First-principles data

Calculations on HfAg intermetallic in P4/nmm with r2SCAN0 yield a cell volume of 77.52 Å³ and a number of atoms in the cell of 4. Calculations on InBNP in P3m1 with PBEsol yield a unit cell volume of 54.83 Å³, a number of atoms in the cell of 4 and a volume per atom of 13.71 Å³. Calculations on Ni3VSb2(PO4)6 in R3 with r2SCAN+U yield a conventional cell volume (hexagonal axes) of 1369 Å³, a number of formula units Z of 3 and a volume per atom of 12.68 Å³. Calculations on Sc3Co4Zn intermetallic in R-3m with PET-OMat-S (machine-learned potential) yield a volume of the unit cell (hexagonal axes) of 340.9 Å³, a number of atoms in the cell of 24 and a volume per atom of 14.20 Å³. Calculations on LiNiO2 in C2/m with r2SCAN+U yield a cell volume V (8 atoms) of 66.96 Å³ and a volume per atom of 8.370 Å³. With PBE, we obtain for sodium hydride (NaH) in Fm-3m a unit cell volume (Z = 4) of 112.5 Å³. Calculations on TiRu intermetallic in Cmmm with r2SCAN+rVV10 yield a unit cell volume (Z = 2) of 58.20 Å³. With r2SCAN+rVV10, we obtain for Ta2W6NbCr intermetallic in Amm2 a unit cell volume (20 atoms) of 318.2 Å³.